Ga4IrMg (C2/m)
functional: r2SCAN meta-GGA
unscreened plasma frequency: 4.72 eV
root-mean-square Fermi velocity: 7.70 ×10⁵ m/s
ρ0λ product: 18.3 ×10⁻¹⁶ Ω m²
smallest intraband plasma frequency: 2.97 eV
ωp,max: 5.71 eV
figure of merit ρλ along the optimal transport axis: 12.6 ×10⁻¹⁶ Ω m²

Y2GeSi2 (Immm)
functional: optB88-vdW
ΔHf: -0.7 eV atom⁻¹

ReMgBa2N4 (P21/m), calculated at 300 K
functional: r2SCAN meta-GGA
phonon frequency below which 50% of the heat is carried: 44 cm-1
phonon frequency below which 90% of the heat is carried: 114 cm-1

Ga3In4PdBa2 (P-4m2)
functional: r2SCAN meta-GGA
unscreened plasma energy of the conduction electrons: 4.01 eV
unscreened plasma energy (minimum over polarisation directions): 3.05 eV
lowest bulk plasmon energy: 11.14 eV
plasmonic figure of merit −ε′/ε″ at 633 nm: 0.28
solar absorptivity of the opaque material: 38 %
luminous transmittance T_lum for a 10 nm thin film: 21 %